DFT results

We ran DFT (r2SCAN) on IrLa2Si3 [No. 69] and found that its mean Bader atomic volume of lanthanum is 21.7 Å³, its mean Bader atomic volume of iridium is 27.1 Å³ and its mean Bader atomic volume of silicon is 20.2 Å³.
We ran DFT (r2SCAN) on AlGaSc3 [No. 63] and found that its average Bader charge of Ga is -1.61 e and its average Bader charge of Al is -1.49 e.
When HoPdSn [No. 189] is calculated with DFT (r2SCAN), the electronic density of states N(E_F) with SO coupling is 0.33 per eV per atom.
When Mo3S8W [No. 187] is calculated with r2SCAN+rVV10 (remark: without LO-TO splitting), the highest phonon wavenumber at q = 0 (without LO–TO splitting) is 473 1/cm.
When AsN3O2Si4 [No. 1] (P1 site ordering, fraction of unlike pairs = 42%) is calculated with hybrid DFT (HSE06), the E_form is -1.32 eV atom⁻¹.
We ran r2SCAN+rVV10 on SrAu2BiSb [P21/m] and found that its magnitude of the Bi quadrupole coupling constant is 415 MHz, its highest zero-field quadrupole resonance frequency of the Bi nuclei is 68.8 MHz, its V_zz at the Sb nucleus is -6.70 ×10²¹ V/m², its EFG asymmetry (Sb) is 0.58, its magnitude of the Sb quadrupole coupling constant is 88.0 MHz and its highest zero-field quadrupole resonance frequency of the Sb nuclei is 24.9 MHz.
We ran DFT (r2SCAN) on Au on the Pd site in Hf2PdSb3 [No. 115] (1 of 4 replaced) and found that its substitution energy is 0.31 eV.
When Pd2Si(10-10) deposited on TiS3(001) is calculated with r2SCAN+rVV10, the d_min (film–substrate) is 2.32 Å and the interface dipole Δ is -0.26 eV.
When K2Y2USe6 [C2/m] is calculated with r2SCAN+rVV10 shifted to the HSE06 gap, the computed optical absorption onset relative to E_g is 0.08 eV, the lowest photon energy with direct absorption coefficient α_dir ≥ 10 μm⁻¹ is 3.87 eV, the linear absorption coefficient (direct transitions, 589 nm) is 0.00 per μm and the ideal solar cell efficiency for a 0.5 μm thick absorber with direct absorption only is 4.9 %.
We ran DFT (r2SCAN) on Sc on the W site in inverse trirutile O6V2W (1 of 4 replaced) and found that its cell length a is 4.613 Å, its lattice parameter c is 8.874 Å, its mean distance between the dopant and its 6 nearest neighbours is 2.086 Å and its per-atom volume change ΔV/V_0 is -0.256 %.
When KNa2MnBr6 [P1] is calculated with hybrid DFT (HSE06), the computed smallest direct band-gap energy E_g,dir is 1.17 eV.
We ran DFT (r2SCAN) on Ti5SnSi2 [I4/mcm] and found that its first-neighbor distance r(Si–Si) is 2.46 Å, its NN Ti–Si separation is 2.58 Å and its NN Ti–Sn separation is 2.81 Å.
We ran DFT (r2SCAN) on CFe2GeSiZr2 [No. 8] and found that its V_zz at the Ge nucleus is 5.65 ×10²¹ V/m², its EFG asymmetry (Ge) is 0.31, its magnitude of the Ge quadrupole coupling constant is 26.8 MHz, its highest zero-field quadrupole resonance frequency of the Ge nuclei is 4.43 MHz, its V_zz at the Si nucleus is 2.85 ×10²¹ V/m² and its EFG asymmetry (Si) is 0.16.
When double perovskite CaO6Sr2W [No. 14] is calculated with DFT (r2SCAN), the energy above the convex hull is 0.0 meV/atom, the cohesive energy E_c is 6.13 eV atom⁻¹, the theoretical density is 5.93 g cm⁻³ and the DFT+SOC formation energy is -3.053 eV atom⁻¹.
We ran MS2 on the (100) surface of HgC4N2H4Br2 [C2/m] (11.9 Å film) and found that its surface EA is 3.63 eV.
We ran a dielectric-dependent hybrid+SOC on Ba0.5Sr0.5TiO3/PbSn0.25Ti0.75O3 on PbSn0.25Ti0.75O3(001) (remark: this method failed a lab check: barrier for electrons) and found that its barrier height for electrons going from Ba0.5Sr0.5TiO3 to PbSn0.25Ti0.75O3 is -0.048 eV.
When GaInTi6 [No. 187] is calculated with DFT (r2SCAN), the computed E_gap is 0.00 eV.
We ran DFT (r2SCAN) on Co6Cu3NbTa2 [No. 71] and found that its density of states within about 0.4 eV of the Fermi energy is 0.465 states/eV per atom, its modulus of rigidity (Hill average) is 73.80 GPa, its isotropic Young's modulus in the Voigt–Reuss–Hill (VRH) scheme is 200.6 GPa, its max. Γ phonon freq. (computed cell) is 269.1 1/cm, its formation energy referenced to the Fm-3m phases of NbCo2Cu and TaCo2Cu is 0.204 meV/atom and its Poisson's ratio ν_H in the Hill approximation is 0.359.
When Ba6I3PS2 [No. 12] is calculated with r2SCAN+rVV10, the V_zz at the P nucleus is 0.89 ×10²¹ V/m², the EFG asymmetry (P) is 0.04, the V_zz at the S nucleus is 0.69 ×10²¹ V/m², the EFG asymmetry (S) is 0.07, the magnitude of the S quadrupole coupling constant is 1.16 MHz and the highest zero-field quadrupole resonance frequency of the S nuclei is 0.581 MHz.
We ran HSE06+BSE on α-silver gallium oxide and found that its RI at 589 nm (incl. excitons) is 2.514.
When SbTeSe3 [P21/m] is calculated with r2SCAN+rVV10, the electronic density of states N(E_F) with SO coupling is 0.39 per eV per atom.
We ran r2SCAN+U on MnO6Y2Zn [No. 14] and found that its V_zz at the Y nucleus is -7.55 ×10²¹ V/m², its EFG asymmetry (Y) is 0.35, its V_zz at the Zn nucleus is -1.66 ×10²¹ V/m², its EFG asymmetry (Zn) is 0.77, its magnitude of the Zn quadrupole coupling constant is 4.89 MHz and its highest zero-field quadrupole resonance frequency of the Zn nuclei is 1.34 MHz.
We ran hybrid DFT (HSE06) on CuP2S6 [No. 15] and found that its computed smallest direct band-gap energy E_g,dir is 0.33 eV.
When an O interstitial in brannerite-type zinc metavanadate (growth conditions giving the lowest defect formation energy) is calculated with r2SCAN with HSE06 band edges, the defect formation energy at the valence band maximum (q = +4) is -0.88 eV, the defect formation energy at the valence band maximum (q = +3) is -0.74 eV, the defect formation energy at the valence band maximum (q = +1) is 1.10 eV, the defect formation energy at the valence band maximum (q = 0) is 2.48 eV, the defect formation energy at the valence band maximum (q = -1) is 5.77 eV and the defect formation energy at the valence band maximum (q = -2) is 7.81 eV.
We ran MACE-MPA-0 (machine-learned potential) on AlS4W [No. 65] (shear strain of +5.4% between the [100] and [001] directions) and found that its ΔE vs. the undeformed cell is 9.661 meV/atom and its shear component of the stress tensor is 2.985 GPa.
We ran DFT (r2SCAN) on Al7P4As3 [R3m] and found that its atomic volume is 21.5 Å³/atom.
When Gd4SnPTe2 [P2/m] (P2/m order with 46% unlike pairs) is calculated with DFT (r2SCAN), the magnetic moment per atom is 3.56 μ_B/atom.
When O5PSrV [No. 15] is calculated with r2SCAN+U, the magnitude of the V quadrupole coupling constant is 16.4 MHz, the highest zero-field quadrupole resonance frequency of the V nuclei is 3.32 MHz, the V_zz at the P nucleus is -0.41 ×10²¹ V/m² and the EFG asymmetry (P) is 0.81.
We ran hybrid DFT (HSE06) on Mg on Al's site next to a vacancy of Al in wurtzite AlN [P63mc] (remark: Mg_Al–v_Al(+2) can rearrange into a lower defect; the host may rearrange around Mg_Al–v_Al(+2); Mg_Al–v_Al can rearrange into a lower defect) and found that its net magnetic moment of the defect with charge +2 is 2 μB.
We ran DFT (r2SCAN) on CaPt4Au8 [I4/mmm] and found that its unscreened plasma frequency is 4.78 eV, its root-mean-square Fermi velocity is 5.96 ×10⁵ m/s, its ρ_0λ product is 14.0 ×10⁻¹⁶ Ω m², its lowest plasma frequency ω_p is 4.65 eV, its maximum plasma frequency is 4.85 eV and its ρλ product along the best axis is 13.5 ×10⁻¹⁶ Ω m².
When the (10-14) surface of Ba2PbTaO6 [R-3] is calculated with DFT (LDA), the surface energy σ is 0.55 J/m².
When Ag3Ca3PdSr [No. 25] is calculated with SOGGA (remark: doubtful: it includes the strain energy of another functional's geometry), the formation energy referenced to the P4/mmm phases of SrCa3Pd4 and SrCa3Ag4 is -3.434 meV/atom.